Computed values

| Crystal | Space group | System | Functional | Remark | Result |
|---|---|---|---|---|---|
| Mo₃NZn₂ | P4₁32 | - | hybrid DFT (HSE06) | - | volume 12.8 Å³ per atom |
| Cu₅S₇Sn₂ | C2 | - | DFT (r2SCAN) | - | energy of formation -0.44 eV per atom |
| MgMo₂O₈Zn | P2 | - | DFT (PBEsol) | - | shear modulus (Hill average) 43.25 GPa; Young's modulus (Hill average) 118.0 GPa; Poisson's ratio (Hill average) 0.364; longitudinal speed of sound in a polycrystal 6.225 km/s; transverse speed of sound in a polycrystal 2.877 km/s |
| scheelite-type lanthanum orthoarsenate | - | at 1.5 GPa | DFT (r2SCAN) | - | lowest optical phonon at the zone centre (negative if imaginary) 112.8 cm⁻¹; mean electronic relative permittivity 3.735; long-wavelength refractive index (mean over directions) 1.933; birefringence (extraordinary less ordinary index) -0.014 |
| CoNa₄O₆Te | P2/c | at 300 K | r2SCAN+U | - | lattice thermal conductivity within one 100 nm grain (a) 2.6 W/(m K); lattice thermal conductivity within one 100 nm grain (b) 2.0 W/(m K); lattice thermal conductivity within one 100 nm grain (c) 3.1 W/(m K) |
| BiF₆NiRb | P3 | - | PBEsol0 | - | net moment 0.22 μB per atom |
| Ge₃IrLa₃ | C2/m | - | DFT (r2SCAN) | - | resistivity times mean free path along worst axis 47.1 ×10⁻¹⁶ Ω m²; spin polarisation of current 18 % |
| Bi3In5S12 | C2/m | Pr on Bi's site, site 4i at 0.32 0 0.77 | r2SCAN with HSE06 band edges | 4f levels left out | transition level above valence band (+2/0) 0.61 eV; transition level below conduction band (+2/0) 1.48 eV |
| beta-LAH | - | - | r2SCAN+rVV10 | - | mean Bader basin volume (Li) 3.7 Å³; mean Bader basin volume (Al) 5.2 Å³; mean Bader basin volume (H) 10.9 Å³ |
| diamond (carbon) | - | substitutional Br | DD-RSH-CAM | - | emission width at 300 K (hole capture at charge 0) 0.54 eV |
| amorphous C60B18N17H5 at 2.467 g/cm³ | - | - | r2SCAN+rVV10 | a learned potential made the glass; this method failed its lab check; its conductivities tend to be low | Allen-Feldman thermal conductivity (100 K) 0.433 W/(m K); Allen-Feldman thermal conductivity (150 K) 0.788 W/(m K); Allen-Feldman thermal conductivity (200 K) 1.14 W/(m K); Allen-Feldman thermal conductivity (250 K) 1.47 W/(m K); Allen-Feldman thermal conductivity (400 K) 2.17 W/(m K); Allen-Feldman thermal conductivity (500 K) 2.45 W/(m K) |
| Li₆O₆Os | R3̄ | - | DFT (r2SCAN) | - | electron mass (in the ab plane) 4.8 m_e; electron mass (along c) 4.5 m_e |
| Bi3SiO7 | P63 | - | DFT (r2SCAN) | - | volume 13.9 Å³ per atom |
| Ba₂NO₃Re | Cmcm | - | DFT (r2SCAN) | - | magnetisation 0.056 T; spin polarisation at Fermi level -85 % |
| AgMnO₇V₂ | C2 | - | r2SCAN+U | - | field gradient Vzz (Ag) 10.8 ×10²¹ V/m²; field gradient's asymmetry (Ag) 0.34; field gradient Vzz (Mn) -3.93 ×10²¹ V/m²; field gradient's asymmetry (Mn) 0.13; quadrupole coupling size (Mn) 31.4 MHz; highest NQR line (Mn) 9.38 MHz |
| Mg2NbNi3Sb3 | Cc | - | GW (G0W0 from r2SCAN) | - | quasiparticle weight at valence top 0.72; quasiparticle weight at conduction bottom 0.70 |
| Ca₁₆HfO₃₂Si₇ | Pm | - | PBE0 | - | energy of formation -3.19 eV per atom |
| Fe₂Pd₃Pt | Cmmm | - | DFT (r2SCAN) | - | reflectance (450 nm) 63 %; reflectance (550 nm) 63 %; reflectance (633 nm) 63 %; reflectance (650 nm) 64 % |
| AlMg₂O₆Ta | R3 | - | hybrid DFT (HSE06) | - | calculated least direct gap 6.30 eV; calculated band gap with spin-orbit coupling 6.21 eV; density 5.74 g/cm³; energy above competing phases 36 meV/atom |
| CdBeSe2 | Pmc21 | - | DFT (r2SCAN) | - | rms displacement along one axis at 0 K (Cd) 0.044 Å; rms displacement along one axis at 0 K (Be) 0.072 Å; rms displacement along one axis at 0 K (Se) 0.042 Å |
| GaN₄PZn₂ | I4̄ | Eu at the Zn position, site 2c at 0 0.5 0.25 | hybrid DFT (HSE06) | - | transition level above valence band (+1/0) 1.96 eV; transition level below conduction band (+1/0) 1.93 eV |
| YTe2S | Cmcm | - | r2SCAN+rVV10 | - | interband ε2 (0.5 eV) 12; interband ε2 (0.75 eV) 15; interband ε2 (1 eV) 13; interband ε2 (1.25 eV) 5.0; interband ε2 (1.5 eV) 2.8; interband ε2 (2 eV) 2.3 |
| AlSSi | R3̄m | - | r2SCAN+rVV10 | - | elastic constant (C11) 134 GPa; elastic constant (C12) 37.9 GPa; elastic constant (C13) 15.7 GPa; elastic constant (C33) 45.2 GPa; elastic constant (C44) 13.8 GPa; elastic constant (C14) -1.7 GPa |
| CeSiO4 | I41/amd | at 600 K | DFT (r2SCAN) | - | lattice thermal conductivity 5.5 W/(m K); isotopically pure lattice thermal conductivity 5.5 W/(m K); lattice thermal conductivity in 100 nm grains 4.4 W/(m K); lattice thermal diffusivity 1.9 mm²/s; isochoric heat capacity 2.92 MJ/(m³ K); heat capacity weighted anharmonic linewidth percent of frequency 2.6 |